First-principles data

Cr2NiO6Ti (space group R3, no. 146) by r2SCAN+U -> rms vibrational amplitude of nickel along a single axis at T = 0 K 0.038 Å, rms vibrational amplitude of chromium along a single axis at T = 0 K 0.035 Å, rms vibrational amplitude of titanium along a single axis at T = 0 K 0.037 Å, rms vibrational amplitude of oxygen along a single axis at T = 0 K 0.051 Å
NiO3V (space group P-1, no. 2) by r2SCAN+U -> rms vibrational amplitude of nickel along a single axis at T = 0 K 0.039 Å, rms vibrational amplitude of vanadium along a single axis at T = 0 K 0.037 Å, rms vibrational amplitude of oxygen along a single axis at T = 0 K 0.052 Å
KInBr4 (space group Pnna) by r2SCAN+rVV10 -> rms vibrational amplitude of potassium along a single axis at T = 0 K 0.071 Å, rms vibrational amplitude of indium along a single axis at T = 0 K 0.048 Å, rms vibrational amplitude of bromine along a single axis at T = 0 K 0.061 Å
Ba2GaO5Sc (space group Imma, no. 74) by r2SCAN meta-GGA -> rms vibrational amplitude of barium along a single axis at T = 0 K 0.036 Å, rms vibrational amplitude of scandium along a single axis at T = 0 K 0.041 Å, rms vibrational amplitude of gallium along a single axis at T = 0 K 0.036 Å, rms vibrational amplitude of oxygen along a single axis at T = 0 K 0.062 Å
CuRhAsO6 (space group P-31c) by r2SCAN meta-GGA -> rms vibrational amplitude of copper along a single axis at T = 0 K 0.041 Å, rms vibrational amplitude of rhodium along a single axis at T = 0 K 0.030 Å, rms vibrational amplitude of arsenic along a single axis at T = 0 K 0.034 Å, rms vibrational amplitude of oxygen along a single axis at T = 0 K 0.053 Å
ordered CuIn0.5Ga0.5S2 (space group I-42m, no. 121) by r2SCAN meta-GGA -> rms vibrational amplitude of copper along a single axis at T = 0 K 0.053 Å, rms vibrational amplitude of indium along a single axis at T = 0 K 0.041 Å, rms vibrational amplitude of gallium along a single axis at T = 0 K 0.043 Å, rms vibrational amplitude of sulfur along a single axis at T = 0 K 0.050 Å
Rb4Sb2Zn (space group R-3m, no. 166) by r2SCAN+rVV10 -> rms vibrational amplitude of rubidium along a single axis at T = 0 K 0.062 Å, rms vibrational amplitude of zinc along a single axis at T = 0 K 0.056 Å, rms vibrational amplitude of antimony along a single axis at T = 0 K 0.051 Å
ordered Rb0.5K0.5CdP (space group P-3m1, no. 164) by r2SCAN+rVV10 -> rms vibrational amplitude of rubidium along a single axis at T = 0 K 0.053 Å, rms vibrational amplitude of potassium along a single axis at T = 0 K 0.064 Å, rms vibrational amplitude of cadmium along a single axis at T = 0 K 0.043 Å, rms vibrational amplitude of phosphorus along a single axis at T = 0 K 0.061 Å
TmAl3(BO3)4 (thulium aluminium borate) (space group R32, no. 155) by r2SCAN meta-GGA -> rms vibrational amplitude of thulium along a single axis at T = 0 K 0.032 Å, rms vibrational amplitude of aluminum along a single axis at T = 0 K 0.042 Å, rms vibrational amplitude of boron along a single axis at T = 0 K 0.049 Å, rms vibrational amplitude of oxygen along a single axis at T = 0 K 0.052 Å
Cu2F8Sn (space group C2/m, no. 12) by r2SCAN meta-GGA -> rms vibrational amplitude of copper along a single axis at T = 0 K 0.045 Å, rms vibrational amplitude of tin along a single axis at T = 0 K 0.035 Å, rms vibrational amplitude of fluorine along a single axis at T = 0 K 0.067 Å
Mg4NiO5 (space group C2/m, no. 12) by r2SCAN+U -> rms vibrational amplitude of magnesium along a single axis at T = 0 K 0.047 Å, rms vibrational amplitude of nickel along a single axis at T = 0 K 0.037 Å, rms vibrational amplitude of oxygen along a single axis at T = 0 K 0.051 Å
NaBaZrF7 (space group Pnma) by r2SCAN meta-GGA -> rms vibrational amplitude of sodium along a single axis at T = 0 K 0.068 Å, rms vibrational amplitude of barium along a single axis at T = 0 K 0.038 Å, rms vibrational amplitude of zirconium along a single axis at T = 0 K 0.036 Å, rms vibrational amplitude of fluorine along a single axis at T = 0 K 0.065 Å
Ba3ZrIr2O9 (space group P63/mmc) by r2SCAN meta-GGA -> rms vibrational amplitude of barium along a single axis at T = 0 K 0.036 Å, rms vibrational amplitude of zirconium along a single axis at T = 0 K 0.031 Å, rms vibrational amplitude of iridium along a single axis at T = 0 K 0.025 Å, rms vibrational amplitude of oxygen along a single axis at T = 0 K 0.057 Å
Ba2CoH6O6 (space group P21/c, no. 14) by r2SCAN+U -> rms vibrational amplitude of barium along a single axis at T = 0 K 0.040 Å, rms vibrational amplitude of cobalt along a single axis at T = 0 K 0.046 Å, rms vibrational amplitude of oxygen along a single axis at T = 0 K 0.069 Å, rms vibrational amplitude of hydrogen along a single axis at T = 0 K 0.142 Å
scheelite-type holmium vanadate by r2SCAN meta-GGA -> rms vibrational amplitude of holmium along a single axis at T = 0 K 0.030 Å, rms vibrational amplitude of vanadium along a single axis at T = 0 K 0.036 Å, rms vibrational amplitude of oxygen along a single axis at T = 0 K 0.056 Å
CrO6SnV (space group P42nm, no. 102) by r2SCAN+U -> rms vibrational amplitude of chromium along a single axis at T = 0 K 0.036 Å, rms vibrational amplitude of tin along a single axis at T = 0 K 0.031 Å, rms vibrational amplitude of vanadium along a single axis at T = 0 K 0.039 Å, rms vibrational amplitude of oxygen along a single axis at T = 0 K 0.053 Å
HfLa2O5 (space group Pnma, no. 62) by r2SCAN meta-GGA -> rms vibrational amplitude of lanthanum along a single axis at T = 0 K 0.032 Å, rms vibrational amplitude of hafnium along a single axis at T = 0 K 0.028 Å, rms vibrational amplitude of oxygen along a single axis at T = 0 K 0.059 Å
B14Cl2Li10O25 (space group F23, no. 196) by r2SCAN meta-GGA -> rms vibrational amplitude of lithium along a single axis at T = 0 K 0.088 Å, rms vibrational amplitude of boron along a single axis at T = 0 K 0.051 Å, rms vibrational amplitude of oxygen along a single axis at T = 0 K 0.051 Å, rms vibrational amplitude of chlorine along a single axis at T = 0 K 0.056 Å
CaMg2O6Te (space group R3, no. 146) by r2SCAN meta-GGA -> rms vibrational amplitude of calcium along a single axis at T = 0 K 0.046 Å, rms vibrational amplitude of magnesium along a single axis at T = 0 K 0.051 Å, rms vibrational amplitude of tellurium along a single axis at T = 0 K 0.028 Å, rms vibrational amplitude of oxygen along a single axis at T = 0 K 0.054 Å
CrFeO6Y2 (space group P21/c, no. 14) by r2SCAN+U -> rms vibrational amplitude of yttrium along a single axis at T = 0 K 0.036 Å, rms vibrational amplitude of iron along a single axis at T = 0 K 0.038 Å, rms vibrational amplitude of chromium along a single axis at T = 0 K 0.035 Å, rms vibrational amplitude of oxygen along a single axis at T = 0 K 0.054 Å
NaNbSe2 (space group P63/mmc, no. 194) by r2SCAN meta-GGA -> rms vibrational amplitude of sodium along a single axis at T = 0 K 0.067 Å, rms vibrational amplitude of niobium along a single axis at T = 0 K 0.034 Å, rms vibrational amplitude of selenium along a single axis at T = 0 K 0.038 Å
Sr2ZnGe2OS6 (space group P-421m) by r2SCAN meta-GGA -> rms vibrational amplitude of strontium along a single axis at T = 0 K 0.046 Å, rms vibrational amplitude of zinc along a single axis at T = 0 K 0.047 Å, rms vibrational amplitude of germanium along a single axis at T = 0 K 0.040 Å, rms vibrational amplitude of oxygen along a single axis at T = 0 K 0.063 Å, rms vibrational amplitude of sulfur along a single axis at T = 0 K 0.054 Å